Computed values

| Formula | Space group | Case | Method | Remark | Result |
|---|---|---|---|---|---|
| In₇As₅Te₃ | #156 | - | r2SCAN+rVV10 | - | bulk modulus 45 GPa |
| ordered W₀.₇₅Mo₀.₂₅Te₀.₅Se₁.₅ | #187 | evaluated at temperature T = 600 K | r2SCAN+rVV10 | - | frequency below which heat is carried in 100 nm grains (50%) 75 cm-1; frequency below which heat is carried in 100 nm grains (90%) 115 cm-1 |
| CoCrN₂ | #160 | - | DFT (r2SCAN) | - | elastic constant (C11) 297 GPa; elastic constant (C12) 165 GPa; elastic constant (C13) 123 GPa; elastic constant (C33) 288 GPa; elastic constant (C44) 36.3 GPa; elastic constant (C14) -24.1 GPa |
| In(001) (I4/mmm)/BaSnF₆(101̄0) (R3̄) interface | - | - | r2SCAN+rVV10 | this method failed a lab check: work of separation | work of separation 0.25 J/m² |
| Li2CeCoO4 | I-42m | - | r2SCAN+U | - | quadrupole coupling size (Co) 67.7 MHz; highest NQR line (Co) 14.5 MHz; field gradient Vzz (O) 2.31 ×10²¹ V/m²; field gradient's asymmetry (O) 0.85; quadrupole coupling size (O) 1.43 MHz; highest NQR line (O) 0.387 MHz |
| BaGeIrO6 | P312 | - | r2SCAN and HSE06 | - | elastic constant (C11) 213 GPa; elastic constant (C12) 106 GPa; elastic constant (C13) 59.4 GPa; elastic constant (C33) 129 GPa; elastic constant (C44) 36.5 GPa; elastic constant (C15) -17.4 GPa |
| SrCoAs2O7 | P21/c | - | r2SCAN+U | - | gap slope with pressure 8.4 meV/GPa; calculated gap slope with log volume -0.50 eV; calculated least direct gap slope with log volume -0.50 eV; log moment slope with log volume -0.01; hydrostatic bulk modulus 60.1 GPa |
| ordered K₀.₅Na₀.₅LiTe | #99 | - | DD-r2SCANH | - | calculated band gap 3.62 eV |
| 1T-platinum disulfide | - | neutral S vacancy, under sulfur-rich conditions | r2SCAN+rVV10 | - | formation energy 2.08 eV |
| bismuth copper oxytelluride (BiCuOTe) | #129 | - | DFT (r2SCAN) | may be too low, without LO-TO splitting | highest phonon frequency 440 cm-1 |
| Ga2Al2N3As | Cm | - | PET-OMat-S (machine-learned potential) | - | formation energy -0.50 eV/atom |
| CaRhSi₂ | #63 | - | DFT (r2SCAN) | - | interband ε2 (0.5 eV) 43; interband ε2 (0.75 eV) 26; interband ε2 (1 eV) 19; interband ε2 (1.25 eV) 19; interband ε2 (1.5 eV) 16; interband ε2 (2 eV) 9.5 |
| Sr2PaP3 | C2/m | - | hybrid DFT (HSE06) | - | calculated least direct gap 1.62 eV; calculated band gap with spin-orbit coupling 1.48 eV; calculated least direct gap with spin-orbit coupling 1.60 eV |
| Ca₃CrN₃ | #63 | - | DFT (r2SCAN) | - | elastic constant (C44) 55.2 GPa; elastic constant (C55) 46.3 GPa; elastic constant (C66) 54.3 GPa |
| Sr₂Cr₂OSe₂F₂ | #139 | 12 GPa | DFT (r2SCAN) | - | lowest optical phonon at the zone centre (negative if imaginary) 104.6 cm⁻¹ |
| NiGaF₆ | #148 | - | SCAN+rVV10 | doubtful: a missing or small moment may come from starting with too little spin, or none | net magnetic moment 0.12 μB/atom |